A Cd-on-Y antisite in CsYCdSe3 [#63] (in the growth regime where the defect forms most readily) was studied in r²SCAN+rVV10 with HSE06 band edges, where its formation energy with Fermi level at valence band top (charge +1) equals 0.80 eV, its formation energy with Fermi level at valence band top (charge 0) equals 0.86 eV and its formation energy with Fermi level at valence band top (charge -1) equals 1.67 eV.
FeCr2SeS3 [#8] (T/K = 300) was studied in r²SCAN, where its lattice thermal conductivity (a) equals 2.1 W/(m K), its lattice thermal conductivity (b) equals 4.0 W/(m K) and its lattice thermal conductivity (c) equals 3.1 W/(m K).
Within r²SCAN, half-Heusler ScPtSb [F-43m] is found to have a mean Bader basin volume (Sc) of 11.2 Å³, a mean Bader basin volume (Pt) of 26.5 Å³ and a mean Bader basin volume (Sb) of 26.4 Å³.
Within r²SCAN with HSE06 band edges, S on F's site in cubic perovskite CsCaF3 [Pm-3m] (remark: further charges may be stable) is found to have a transition level above valence band (+3/+2) of 1.80 eV, a transition level below conduction band (+3/+2) of 7.44 eV, a transition level above valence band (+2/+1) of 2.49 eV, a transition level below conduction band (+2/+1) of 6.75 eV, a transition level above valence band (+1/0) of 3.25 eV and a transition level below conduction band (+1/0) of 5.99 eV.
Within r²SCAN, La5Cu5O13 [P4/m] is found to have a net moment of 0.00 μB per atom.
Within HSE, BeHg6Se5Te2 [#160] is found to have a volume of 29.2 Å³ per atom.
Fe2(SeO4)3 [R-3] was studied in r²SCAN+U, where its bulk modulus equals 47 GPa.
CsMnS2 [#12] was studied in r²SCAN+rVV10, where its hole mass (along b) equals 1.1 m_e and its hole mass (along c) equals 17 m_e.
RaSrBiAt [#160] was studied in r²SCAN shifted to the HSE06 gap + SOC, where its refractive index at long wavelengths equals 2.77, its electronic permittivity equals 7.68, its refractive index at 589 nm equals 2.92, its birefringence at long wavelengths equals 0.048, its birefringence at 589 nm equals 0.416 and its onset of direct absorption at 1 per μm equals 0.92 eV.
Hf2PdP2 [P63/mmc] was studied in r²SCAN, where its states at the Fermi level equals 0.18 per eV per atom.
Within HSE, La4Pd2ThTe8 [#6] is found to have a computed band gap of 0.52 eV.
stannite Ag2CdSnS4 was studied in r²SCAN + SOC (remark: The undoped crystal's own electrons and holes change the coefficient by 10 μV/K or more up to 10¹⁸ per cm³ at 600 K and up to 10¹⁹ at 900 K, and the second set's often at heavier doping and lower temperature too. Those values, of which some even have their sign reversed, hang on the gap, and on giving electrons and holes the same relaxation time. r2SCAN usually makes a gap too narrow. HSE06 gives these bands a gap of 1.31 eV), where its undoped Seebeck coefficient (600 K) equals -383 μV/K and its undoped Seebeck coefficient (900 K) equals -254 μV/K.
SiGeO4 [Cc] was studied in r²SCAN, where its lowest optical phonon at the zone centre (negative if imaginary) equals 30.03 cm⁻¹, its mean electronic relative permittivity equals 2.347 and its long-wavelength refractive index (mean over directions) equals 1.532.
Within r²SCAN+U, BaInCr2O8 [#147] is found to have a nearest neighbours (Cr–O) of 1.63 Å, a nearest neighbours (In–O) of 2.14 Å and a nearest neighbours (Ba–O) of 2.91 Å.
NbPd8 [#139] was studied in r²SCAN, where its elastic constant (C11) equals 309 GPa, its elastic constant (C12) equals 111 GPa, its elastic constant (C13) equals 169 GPa, its elastic constant (C33) equals 247 GPa, its elastic constant (C44) equals 96.6 GPa and its elastic constant (C66) equals 35.7 GPa.
Zr3Ni2PtAl3 [P-62m] was studied in r²SCAN (remark: metallic, and in good metals electrons carry most of the heat), where its bulk over shear modulus equals 2.76, its longitudinal sound speed equals 5.49 km/s, its transverse sound speed equals 2.71 km/s, its mean sound speed equals 3.05 km/s, its Debye temperature equals 356 K and its minimum lattice thermal conductivity equals 0.94 W/(m K).
C24H34CoN2O10 [#2] was studied in r²SCAN+rVV10, where its elastic constant (C11) equals 23.8 GPa, its elastic constant (C12) equals 13.9 GPa, its elastic constant (C13) equals 20.6 GPa, its elastic constant (C22) equals 29.3 GPa, its elastic constant (C23) equals 19.2 GPa and its elastic constant (C33) equals 43.8 GPa.
A complex of a Ga-for-Mg substitution and a Ga-for-Mg substitution in magnesium monoxide (MgO) was studied in HSE, where its binding energy (positive if they attract) (Fermi level at the valence band's top) equals -0.43 eV, its binding energy (positive if they attract) (Fermi level at mid-gap) equals -0.43 eV, its binding energy (positive if they attract) (Fermi level at the conduction band's bottom) equals -0.12 eV and its binding energy (positive if they attract) (between neutral defects) equals 0.88 eV.
TiMnPd6 [P4/mmm] (at 10 GPa) was studied in r²SCAN, where its volume equals 14.1 Å³ per atom.
ScTi2Ir9 [#123] was studied in r²SCAN, where its reflectance (450 nm) equals 64 %, its reflectance (550 nm) equals 59 %, its reflectance (633 nm) equals 54 % and its reflectance (650 nm) equals 52 %.
The (10-14) face of lithium hexafluorotantalate (LiTaF6) [#148] (terminated by a half-occupied layer of F, with a half-occupied layer of F and LiTaF2 beneath) was studied in r²SCAN, where its computed gap at face equals 6.40 eV.
Within r²SCAN, SrRuO3 [P63mc] is found to have a quadrupole coupling size (Ru) of 114 MHz, a highest NQR line (Ru) of 34.3 MHz, a field gradient Vzz (O) of -6.71 ×10²¹ V/m², a field gradient's asymmetry (O) of 0.52, a quadrupole coupling size (O) of 4.16 MHz and a highest NQR line (O) of 1.19 MHz.
Within r²SCAN with HSE06 band edges, F vacancy in GaF3 [R-3c] is found to have a transition level above valence band (+1/-1) of 6.05 eV and a transition level below conduction band (+1/-1) of 1.70 eV.
Within r²SCAN, Mo2IrB2 [#58] is found to have an elastic constant (C11) of 524 GPa, an elastic constant (C12) of 170 GPa, an elastic constant (C13) of 266 GPa, an elastic constant (C22) of 567 GPa, an elastic constant (C23) of 261 GPa and an elastic constant (C33) of 450 GPa.